{"compound": "orthorhombic VFeNiRu", "space_group": "Pmmm", "method": "r2SCAN", "electrons per atom (filled shells, V 3d)": 3.9, "band centre from the Fermi level (filled shells, V 3d) [eV]": -2.33, "electrons per atom (filled shells, Fe 3d)": 6.6, "band centre from the Fermi level (filled shells, Fe 3d) [eV]": -3.00, "electrons per atom (filled shells, Ni 3d)": 8.8, "band centre from the Fermi level (filled shells, Ni 3d) [eV]": -2.07}
{"compound": "trigonal CrSeS", "space_group": "P-3m1", "method": "r²SCAN+rVV10 shifted to the HSE06 gap", "calculated onset above band gap [eV]": 0.18, "onset of direct absorption at 10 per μm [eV]": 0.82, "direct absorption at 589 nm [per μm]": 25, "efficiency of an ideal solar cell 0.5 μm thick by direct absorption [%]": 16.5}
{"compound": "ScTl2BiS4", "space_group": "P2/m", "system": "Ge substituting for Bi, 1 in 4", "method": "LDA", "remark": "doubtful: it includes the strain energy of another functional's geometry", "substitution energy [eV]": 0.59}
{"compound": "orthorhombic LaRhN3", "space_group": "Cmmm", "method": "r2SCAN", "plasma frequency [eV]": 2.59, "rms Fermi velocity [×10⁵ m/s]": 4.33, "resistivity times mean free path [×10⁻¹⁶ Ω m²]": 34.7, "lowest plasma frequency [eV]": 2.08, "highest plasma frequency [eV]": 3.34, "resistivity times mean free path along best axis [×10⁻¹⁶ Ω m²]": 25.3}
{"compound": "TaMnFeCo", "space_group": "F-43m", "method": "r2SCAN", "states at the Fermi level per eV per atom of its element (Ta 5d)": 0.45, "states at the Fermi level per eV per atom of its element (Mn 3d)": 0.26, "states at the Fermi level per eV per atom of its element (Fe 3d)": 0.36, "states at the Fermi level per eV per atom of its element (Co 3d)": 0.20}
{"compound": "spinel zinc gallate", "system": "Ga vacancy", "method": "r²SCAN with HSE06 band edges", "zero phonon line (electron capture at charge -2) [eV]": 1.76, "relaxation energy (electron capture at charge -2) [eV]": 1.07, "mean phonon energy (electron capture at charge -2) [meV]": 55, "lower bound on the Huang Rhys factor (electron capture at charge -2)": 19.6, "classical barrier to nonradiative capture (electron capture at charge -2) [eV]": 0.11, "emission peak if radiative (electron capture at charge -2) [eV]": 0.69}
{"compound": "NaLiCeBr6", "space_group": "P-31c", "method": "r²SCAN+rVV10", "nearest neighbours (Li–Br) [Å]": 2.73, "nearest neighbours (Ce–Br) [Å]": 2.78, "nearest neighbours (Na–Br) [Å]": 2.94}
{"compound": "TiPt4Zn2Ga", "space_group": "P4/mmm", "method": "r2SCAN", "states at the Fermi level per eV per atom of its element (Ti 3d)": 0.91, "states at the Fermi level per eV per atom of its element (Pt 5d)": 0.18, "states at the Fermi level per eV per atom of its element (Zn 3d)": 0.006, "states at the Fermi level per eV per atom of its element (Ga 4s)": 0.051, "states at the Fermi level per eV per atom of its element (Ga 4p)": 0.21}